First-principles data

CaScPt (Pnma)
functional: r2SCAN
real part of the dielectric function at 633 nm: -4.0
Im(ε) at 633 nm: 12

InAl3SbAs3 (P3m1)
functional: r2SCAN
average volume per atom: 25.8 Å3/atom